| crystal | space group | system | functional | remark | result |
|---|---|---|---|---|---|
| yttrium aluminum selenide (YAlSe3) | Cmc21 | - | r2SCAN+rVV10 | - | isochoric specific heat at 298 K 0.329 J/(g K) |
| barium silver iridium fluoride (BaAg2IrF8) | P2/m | +4.5% (100) biaxial strain | r²SCAN | doubtful: the gap is so narrow that the bands may be crossed or inverted | calculated band gap 0.02 eV |
| ScAl2B6 | P6/mmm | - | GGA-PBEsol | - | formation energy -0.36 eV per atom |
| PtAu2Zn4 intermetallic | Cmmm | - | r²SCAN | - | plasma frequency 6.52 eV; rms Fermi velocity 9.52 ×10⁵ m/s; resistivity times mean free path 11.6 ×10⁻¹⁶ Ω m²; lowest plasma frequency 6.32 eV; highest plasma frequency 6.83 eV; resistivity times mean free path along best axis 10.9 ×10⁻¹⁶ Ω m² |
| ordered CdTe0.5Se0.5 | I-42d | N-on-Se substitution (NSe) | r2SCAN+rVV10 with HSE06 band edges | - | transition level above valence band (0/-1) 0.05 eV; transition level below conduction band (0/-1) 1.42 eV |
| Ti5WIn2 intermetallic | I4/mmm | - | r²SCAN | metallic, and in good metals electrons carry most of the heat | electronic thermal conductivity by Wiedemann Franz at 300 K 8.0 W/(m K); bulk over shear modulus 2.09; longitudinal sound speed 5.23 km/s; transverse sound speed 2.83 km/s; mean sound speed 3.16 km/s; Debye temperature 360 K; minimum lattice thermal conductivity 0.89 W/(m K) |
| potassium uranium tantalum oxide (K4UTa3O12) | Im-3m | - | r2SCAN+U | - | formation energy -3.03 eV per atom |
| AgCuCdSiSe4 | I-4 | - | HSE | - | calculated band gap 1.38 eV |